Computed values

According to HSE06, SmAg2Zn (R-3m, no. 166) (remark: another spin order may be lower) has a magnetic moment of 5.84 μB per formula unit.
At the PBEsol level, Co3Ni2Si5 (P4/mmm) (remark: another spin order may be lower) shows a magnetic moment of 0.87 μB per formula unit.
According to HSE06, BaSrMn4O8 (P-31m, no. 162) (remark: another spin order may be lower) has a magnetic moment of 16.00 μB per formula unit.
At the r2SCAN level, KNaGa2O(BO3)2 (P-31c, no. 163) shows a magnetic moment of 0.00 μB per formula unit.
According to r2SCAN, Cr2TaWN4 (P3, no. 143) (remark: another spin order may be lower) has a magnetic moment of 2.57 μB per formula unit.
According to PBE, ZrNbCo (Fddd, no. 70) has a magnetic moment of 0.00 μB per formula unit.
At the LDA level, MnNi2As (P4/mmm) shows a magnetic moment of 0.00 μB per formula unit.
According to r²SCAN+U, ZrV2O6 (Pca21, no. 29) (remark: the magnetic order is undecided) has a magnetic moment of 2.00 μB per formula unit.
At the r2SCAN level, Li5Hf3Ti4Te14 (P-3m1, no. 164) (remark: the magnetic order is undecided) shows a magnetic moment of 3.98 μB per formula unit.
According to r²SCAN+D4, theta-Fe4Al13 (C2/m, no. 12) (remark: in its own antiferromagnetic order) has a magnetic moment of 0.00 μB per formula unit.
According to r²SCAN+rVV10, Rb2ZrSF4 (Immm) has a magnetic moment of 0.00 μB per formula unit.
At the PBE level, YRhP (P63/mmc, no. 194) shows a magnetic moment of 0.00 μB per formula unit.
At the r²SCAN+rVV10 level, CsNi2In9 (P6/mmm, no. 191) shows a magnetic moment of 0.00 μB per formula unit.
At the r²SCAN+U level, Ca4ZnFe3Si8O24 (P2, no. 3) (remark: the magnetic order is undecided) shows a magnetic moment of 4.0 μB per formula unit.
According to LDA, MnZn (Pm-3m, no. 221) (remark: other calculations of this phase find no net moment) has a magnetic moment of 2.71 μB per formula unit.
According to r2SCAN, Fe2IrCo (Cmmm, no. 65) (remark: another spin order may be lower) has a magnetic moment of 8.54 μB per formula unit.
According to r²SCAN+rVV10, Cr2MnAs2 (P4/nmm) (remark: the magnetic order is undecided) has a magnetic moment of 0.00 μB per formula unit.
At the r2SCAN level, La2PdSiO6 (P212121, no. 19) shows a magnetic moment of 0.00 μB per formula unit.
According to PBEsol+SOC, DyHg (Pm-3m) (remark: other calculations of this phase find no net moment) has a magnetic moment of 4.52 μB per formula unit.
According to r²SCAN+rVV10, LiSr3AlSb2Se2 (P2/m, no. 10) has a magnetic moment of 0.00 μB per formula unit.
According to r²SCAN+rVV10, Ba2ThC6 (C2/c, no. 15) has a magnetic moment of 0.00 μB per formula unit.
At the B3LYP level, Au18Al17TaS36 (P-3m1, no. 164) (remark: the magnetic order is undecided) shows a magnetic moment of 2.00 μB per formula unit.
According to r2SCAN, MgBeO2 (Cmc21, no. 36) has a magnetic moment of 0.00 μB per formula unit.
At the r2SCAN level, Ti2MoH2 (I4/mmm) shows a magnetic moment of 0.00 μB per formula unit.
According to r2SCAN, KCrOsO6 (P312, no. 149) (remark: doubtful: two programs disagree under PBEsol; other calculations of this phase find no net moment) has a magnetic moment of 3.00 μB per formula unit.
According to r2SCAN, TlCr2V3S8 (Cm, no. 8) has a magnetic moment of 4.00 μB per formula unit.
According to r2SCAN, Mn4Co2GaGe (C2, no. 5) (remark: the magnetic order is undecided) has a magnetic moment of 16.90 μB per formula unit.
At the PBEsol+SOC level, AgCoZnGa (F-43m, no. 216) (remark: another spin order may be lower) shows a magnetic moment of 0.61 μB per formula unit.
According to r²SCAN+rVV10, Cr4AgZnSe8 (F-43m, no. 216) has a magnetic moment of 11.29 μB per formula unit.
According to HSE06, NaAlH4 (I41/a) has a magnetic moment of 0.00 μB per formula unit.
According to r²SCAN+rVV10, GaAlSbAs (R3m, no. 160) has a magnetic moment of 0.00 μB per formula unit.
According to r2SCAN, LiTl2TiCl6 (P-3m1, no. 164) (remark: another spin order may be lower) has a magnetic moment of 1.0 μB per formula unit.